DFT results

Crystal; Symmetry; Functional; Result
Cu5PdZn6; P-3m1; r2SCAN; "lowest principal value of ρ_e-ph at 300 K from the r2SCAN functional 5.74 μΩ·cm; resistivity anisotropy ρ_max/ρ_min (r2SCAN) 1.18; phonon-limited resistivity at 77 K from the Ziman formula (r2SCAN) 1.20 μΩ·cm; r2SCAN phonon-limited TCR at 300 K 0.348 % per K; electron momentum relaxation time at 300 K (Drude model) 10.4 fs; intraband plasma energy at the r2SCAN level 8.81 eV"
Ti4GeSi7; I212121; r2SCAN; lowest principal value of ρ_e-ph at 300 K from the r2SCAN functional 13.24 μΩ·cm